[r2SCAN] dimolybdenum trisulfide (P2₁/m, #11), (10-2) surface, S (out of MoS) termination above Mo and S and, on the other side, S termination above Mo (out of MoS) and S: averaged surface energy E_surf = 0.66 J/m², azimuthally averaged mean surface stress (tensile > 0) = 0.2 N/m